At the LDA level, HfMnPt2 (I4/mmm) shows a net spin moment of 0.88 μB/atom.
According to r²SCAN, MgZr4S8 (C2/m) has a reflectance at 450 nm of 36 %, a reflectance at 550 nm of 28 %, a reflectance at 633 nm of 20 % and a reflectance at 650 nm of 19 %.